{"compound": "La4AuO7", "space_group": "C2/m", "method": "r²SCAN", "plasma frequency [eV]": 2.29, "rms Fermi velocity [×10⁵ m/s]": 9.31, "resistivity times mean free path [×10⁻¹⁶ Ω m²]": 86.7, "lowest plasma frequency [eV]": 0.02, "highest plasma frequency [eV]": 3.96, "resistivity times mean free path along best axis [×10⁻¹⁶ Ω m²]": 29.0}
{"compound": "Sr2PtAu3Al4", "space_group": "P-4m2", "method": "r²SCAN", "plasma frequency [eV]": 4.85, "rms Fermi velocity [×10⁵ m/s]": 6.28, "resistivity times mean free path [×10⁻¹⁶ Ω m²]": 14.0, "lowest plasma frequency [eV]": 3.43, "highest plasma frequency [eV]": 5.42, "resistivity times mean free path along best axis [×10⁻¹⁶ Ω m²]": 11.1}